{"formula": "GeS2", "sg": "I-42d", "xc": "DFT-r2SCAN", "unit cell volume (12 atoms) [Å³]": 290.5, "volume per atom [Å³]": 24.21}
{"formula": "tetragonal Co2RuAlC", "sg": "P4/mmm", "xc": "DFT-r2SCAN", "unit cell volume (5 atoms) [Å³]": 55.50}
{"formula": "tetragonal LuZnON", "sg": "P4/nmm", "xc": "DFT-HSE06", "unit cell volume [Å³]": 101.6, "number of atoms in the cell": 8, "volume per atom [Å³]": 12.70}
{"formula": "monoclinic Mg3Se2Te", "sg": "Cm", "xc": "DFT-PBEsol", "unit cell volume [Å³]": 340.9, "number of formula units Z": 2, "volume per atom [Å³]": 28.41}
{"formula": "vacancy-ordered double perovskite Cs2TeCl6", "xc": "DFT-r2SCAN", "unit cell volume (36 atoms) [Å³]": 1172}
{"formula": "Cu3Au-type Pd3Sn", "xc": "vdW-DF3-opt1", "unit cell volume [Å³]": 63.43, "number of formula units Z": 1, "volume per atom [Å³]": 15.86}
{"formula": "monoclinic Ba6SSe3Te2", "sg": "C2/m", "xc": "DFT-PBEsol", "unit cell volume [Å³]": 888.7, "number of atoms in the cell": 24}
{"formula": "BaTa2Se3S3", "sg": "Cm", "xc": "DFT-r2SCAN", "unit cell volume (Z = 2) [Å³]": 511.9}
{"formula": "yavapaiite-type BaGe(PO4)2", "sg": "C2/m", "xc": "DFT-PBE", "unit cell volume (Z = 2) [Å³]": 325.7}
{"formula": "cubic Li2PtGa", "sg": "F-43m", "xc": "DFT (LDA)", "unit cell volume (Z = 4) [Å³]": 209.8}
{"formula": "CdHgSe2", "sg": "P3m1", "xc": "DFT-PBE", "unit cell volume [Å³]": 120.9, "number of formula units Z": 1, "volume per atom [Å³]": 30.22}
{"formula": "YFeH4", "sg": "Cmcm", "xc": "r²SCAN+rVV10", "unit cell volume (24 atoms) [Å³]": 193.4}
{"formula": "Ba2Sr2Bi2O", "sg": "I4/mmm", "xc": "vdW-DF3-opt1", "unit cell volume (14 atoms) [Å³]": 477.8, "volume per atom [Å³]": 34.13}
{"formula": "cubic Cs2PtI6", "sg": "Fm-3m", "xc": "DFT-r2SCAN", "unit cell volume [Å³]": 1548, "number of formula units Z": 4}
{"formula": "monoclinic Zr3CN2", "sg": "C2/m", "xc": "DFT-PBEsol", "unit cell volume [Å³]": 290.5, "number of formula units Z": 4}
{"formula": "orthorhombic YInPt2O7", "sg": "Imma", "xc": "DFT-HSE06", "unit cell volume [Å³]": 507.8, "number of formula units Z": 4}
{"formula": "trigonal BeMn2Se2Te", "sg": "P3m1", "xc": "SCAN0", "remark": "not the ground state", "unit cell volume [Å³]": 148.8, "number of atoms in the cell": 6}
{"formula": "Ru4NiPt3Al8", "sg": "I4/mmm", "xc": "DFT-PBEsol", "unit cell volume [Å³]": 424.4, "number of atoms in the cell": 32}
{"formula": "tetragonal CoNiSi4", "sg": "P4/mmm", "xc": "DFT-PBE", "unit cell volume [Å³]": 77.97, "number of atoms in the cell": 6}
{"formula": "tetragonal Li2MgCdSb2", "sg": "P-4m2", "xc": "r²SCAN0", "unit cell volume [Å³]": 145.8, "number of atoms in the cell": 6, "volume per atom [Å³]": 24.29}
{"formula": "orthorhombic YTaO4", "sg": "Cmc2_1", "xc": "DFT-HSE06", "unit cell volume [Å³]": 316.1, "number of formula units Z": 4}
{"formula": "D022 TaPd3", "xc": "EAM (force field)", "unit cell volume (Z = 2) [Å³]": 125.9}
{"formula": "FeIrSi", "sg": "Pnma", "xc": "DFT-r2SCAN", "unit cell volume (Z = 4) [Å³]": 163.8, "volume per atom [Å³]": 13.65}
{"formula": "Na2Pd3O4", "sg": "Immm", "xc": "DFT-r2SCAN", "unit cell volume [Å³]": 219.6, "number of atoms in the cell": 18}
{"formula": "tetragonal NaYS2", "sg": "I4_1/amd", "xc": "optB88-vdW", "unit cell volume [Å³]": 355.2, "number of formula units Z": 4}
{"formula": "monoclinic V3CS3", "sg": "P2_1/m", "xc": "DFT-r2SCAN", "unit cell volume [Å³]": 199.1, "number of formula units Z": 2, "volume per atom [Å³]": 14.22}
{"formula": "trigonal Pb5HgSe3Te3", "sg": "P3m1", "xc": "DFT-r2SCAN", "unit cell volume (Z = 1) [Å³]": 374.8}
{"formula": "tetragonal CuGa2SbSe2", "sg": "I-4m2", "xc": "DFT-r2SCAN", "unit cell volume [Å³]": 290.6, "number of atoms in the cell": 12, "volume per atom [Å³]": 24.22}
{"formula": "PbAlO(BO3)", "sg": "Pnma", "xc": "PBE+D3", "unit cell volume (28 atoms) [Å³]": 325.4}
{"formula": "Al6N5Sb", "sg": "P3m1", "xc": "DFT-PBEsol", "unit cell volume [Å³]": 154.0, "number of formula units Z": 1, "volume per atom [Å³]": 12.84}
{"formula": "monoclinic GePb3C3Sn", "sg": "Cm", "xc": "HSEsol", "unit cell volume (Z = 2) [Å³]": 318.1}
{"formula": "orthorhombic HfTaSi", "sg": "Ima2", "xc": "DFT-PBEsol", "unit cell volume (12 atoms) [Å³]": 202.3, "volume per atom [Å³]": 16.85}